Al2NiCo [Imm2] by PBE => unit cell volume 285.5 Å³, number of formula units Z 6, volume per atom 11.90 Å³
Ir4CuAl3 [Pmmm] by SG4 => cell volume V 105.4 Å³, number of formula units Z 1
C23H28N2O5 [C2] by r²SCAN+rVV10 => volume of the unit cell 1027 Å³, number of formula units Z 2
NbNaS2 [P63/mmc] by PBEsol => unit cell volume (Z = 2) 139.2 Å³
Ag2HfS2Se [C2/m] by HSE06 => conventional cell volume (24 atoms) 556.0 Å³
cubic barium titanium oxide by PBE => unit cell volume (Z = 1) 65.96 Å³
ZnThGe [P63/mmc] by PBE => unit cell volume (6 atoms) 130.8 Å³
MgTaRh2 [I4/mmm] by rev-vdW-DF2 => volume of the conventional unit cell (8 atoms) 122.1 Å³
AlMn3 [Fm-3m] by r2SCAN => unit-cell volume (Z = 4) 235.2 Å³
kesterite-type ZnCu2GeTe4 by r²SCAN+rVV10 => unit cell volume (16 atoms) 428.0 Å³
IrPtSnSiSb [P4/nmm] by r²SCAN+rVV10 => volume of the conventional unit cell 198.0 Å³, number of formula units Z 2
NiSc2SrO5 [I4/mcm] by PBE+U => cell volume V (Z = 4) 422.6 Å³
ordered Al0.125Ga0.875P0.5As0.5 [P-1] by PBEsol => volume of the conventional unit cell 282.6 Å³, number of atoms in the cell 16, volume per atom 17.66 Å³
Ti2ScNaO6 [P21/m] by r2SCAN => volume of the unit cell 207.6 Å³, number of formula units Z 2
Mo7Li5Si4N18 [P3m1] by PBEsol => cell volume 335.2 Å³, number of formula units Z 1, volume per atom 9.860 Å³
Pd3Ba2Ge [R-3m] by r²SCAN-L => conventional cell volume (hexagonal axes) 405.0 Å³, number of formula units Z 3